compound; symmetry; system; method; remark; result; experimental value
PtCuAl2; Cm; -; DFT (PBEsol); without LO-TO splitting; highest-frequency Γ mode without LO–TO splitting 368 1/cm; -
monoclinic MoO₂ (100) on layered LiNbO₂ (0001); -; -; r2SCAN+rVV10; this method failed a lab check: work of separation; interfacial work of separation 1.28 J/m²; -
iodyl disulfate; #14; Hᵢ center; HSE06 hybrid DFT; further charges may be stable; "(+/-) CTL above the VBM 3.08 eV; (+/-) CTL below the CBM 1.26 eV"; -
Sr5NbN4F2; Amm2; -; r2SCAN meta-GGA; -; "elastic constant C11 116 GPa; elastic constant C12 49.6 GPa; elastic constant C13 36.5 GPa; elastic constant C22 97.0 GPa; elastic constant C23 38.0 GPa; elastic constant C33 144 GPa"; -
NpPuS3; Pnma; -; r2SCAN meta-GGA; -; atomic volume 23.0 Å³/atom; -
AuSn3As; C2/m; 119Sn Mössbauer spectrum; r2SCAN+rVV10; -; mean isomer shift δ with respect to CaSnO₃ or SnO₂ 2.36 mm/s; -
Na₄PuO₄; #12; -; HSE06 hybrid DFT; -; computed Eg (direct) 2.64 eV; -
Ni5PdAl6; Cmmm; -; r2SCAN meta-GGA; -; "reflectivity at 450 nm 46 %; reflectivity at 550 nm 33 %; reflectivity at 633 nm 32 %; reflectivity at 650 nm 35 %"; -
HfFePd₆; #123; -1.6% (001) biaxial strain; DFT-LDA; -; "average DOS within approximately ±0.2 eV of the Fermi level 0.539 states/eV per atom; spin polarization P close to the Fermi level -26.32 %; maximum local spin moment 3.310 Bohr magnetons; magnetocrystalline anisotropy per atom (positive favours an easy axis over an easy plane) 0.012 meV per atom; magneto-crystalline anisotropy energy (MAE) per volume (positive values favour an easy axis) 0.141 MJ/m³; local orbital moment on the most magnetic species 0.085 Bohr magnetons"; -
Ta₅Ga; #65; -; r2SCAN meta-GGA; -; "L* 80; a* value 0.00; CIE 1976 b* coordinate 5; chroma (C*ab) 5"; -
NiCu₅Al₆(010) surface; #65; 18.5-Å-thick slab; HSE12s; doubtful: the k-mesh, or the interpolation on it, may be too coarse; vacuum work function 4.64 eV; -
Co₃Mn₃V₂O₁₆; #1; -; HSE06 hybrid DFT; -; "size of the largest magnetic moment inside any manganese atomic sphere 2.64 Bohr magnetons; size of the largest magnetic moment inside any cobalt atomic sphere 1.12 Bohr magnetons; size of the largest magnetic moment inside any oxygen atomic sphere 0.13 Bohr magnetons"; -
Y₂CuAg; #123; -; r2SCAN meta-GGA; -; "Bader volume averaged over Y sites 17.0 Å3; Bader volume averaged over Cu sites 26.2 Å3; Bader volume averaged over Ag sites 29.3 Å3"; -
cubic Sc2O3; Ia-3; N on O's site next to a vacancy of O; PBE0; N_O–v_O(+6) may not be converged; (6+/4+) CTL above the VBM 1.18 eV; -
Ti2ZnSn; C2/m; -; SG4; -; average DOS within approximately ±0.4 eV of the Fermi level 0.805 states/eV per atom; -
Ba₃CrO₅; #123; -; r2SCAN meta-GGA; -; magnetic moment 0.00 μB per atom; -
InYTe2; R3m; -; r2SCAN meta-GGA; doubtful: the gap is so narrow that the bands may be inverted; electron effective mass 0.40 m0; -
Zn2SnSiAs4; I-42m; at 300 K; r2SCAN meta-GGA; -; "κL ∥ a (within one 100 nm grain) 7.2 W/m-K; b-axis lattice thermal conductivity of a single 100 nm grain 7.2 W/m-K; κL along c in a single 100 nm grain 5.1 W/m-K"; -
Tl₂SnTe₅; #140; -; r2SCAN+rVV10; -; "Bader volume averaged over Tl sites 29.9 Å3; Bader volume averaged over Sn sites 23.4 Å3; Bader volume averaged over Te sites 36.8 Å3"; -
NaMnCl3; R-3; -3% biaxial strain in the (11-20) plane; r2SCAN+rVV10; -; magnetic moment 1.00 μB per atom; -
Ta₂NbTiN₄; #25; constrained to the Ta₂NbVN₄ lattice; r2SCAN meta-GGA; -; "electron-phonon mass enhancement parameter λ 0.331; 300 K electron mean free path 5.463 nm"; -
hexagonal Mn₃Ga; -; double counting: fixed, kelvin: 600; r2SCAN+DMFT at 600 K with a fixed double counting, paramagnetic; -; charge gap of the paramagnetic DMFT solution 0.0 eV; Mn3Ga (tetragonal DO22, I4/mmm): band gap 0 eV (a metal, no gap)
Ti5Pd; Cmmm; Ta substituting for Ti (site 2 of 3), 1 in 20; r2SCAN meta-GGA; -; energy of substitution 0.23 eV; -
tetragonal Ga₂AsP (001) [zincblende (100)] grown on rhombohedral La₄Ti₃O₁₂ (101̄4); -; -; r2SCAN+rVV10 with HSE06 band edges; -; "valence band offset Ev(Ga₂AsP) − Ev(La₄Ti₃O₁₂) 2.71 eV; conduction band offset Ec(Ga₂AsP) − Ec(La₄Ti₃O₁₂) -0.02 eV"; -
MgCoF₄; #121; -; r2SCAN+U; -; magnetic moment 0.00 μB per atom; -
ordered K₀.₂₅Li₀.₇₅TaO₃; #204; -; r2SCAN meta-GGA; -; lattice constant a 7.617 Å; -
Bi2Ti2O7; C2/m; -; r2SCAN meta-GGA; -; total (electronic + ionic) dielectric constant 24.6; Bi2Ti2O7 (Fd-3m): static permittivity 104
La₂CuZrO₆; #11; -; r2SCAN meta-GGA; -; atomic volume 13.3 Å³/atom; -
AlSiTe; R-3m; at 600 K; r2SCAN+rVV10; -; "κL,a 14 W/m-K; lattice thermal conductivity κl in the b direction 14 W/m-K; κL along c 1.1 W/m-K"; -
Rh₄GaGe₃; #146; -; r2SCAN+rVV10; -; "rigidity modulus 64 GPa; modulus of elasticity 170 GPa"; -
V₄PtGa; #36; -; r2SCAN meta-GGA; -; "number of 3d electrons per vanadium atom in filled states 3.9; DOS-weighted average of E − EF over occupied V 3d states -1.61 eV; number of 5d electrons per platinum atom in filled states 8.9; DOS-weighted average of E − EF over occupied Pt 5d states -4.38 eV; number of 4s electrons per gallium atom in filled states 1.2; DOS-weighted average of E − EF over occupied Ga 4s states -7.24 eV"; -
La₂Pd₅Ag; #139; -; r2SCAN meta-GGA; -; ΔHf -0.72 eV per atom; -